Calculations on ZrTeSeCl2 (Cm, no. 8) with rev-vdW-DF2 yield an excess enthalpy over a mechanical mixture of C2/m ZrSe2Cl2 and C2/m ZrTe2Cl2 of 1.080 meV per atom.